formula & symmetry & method & γ$_{el}$ [mJ/(mol K²)] \\
\hline
RuAl2 & Fm-3m & PBEsol+DMFT & 3.285 \\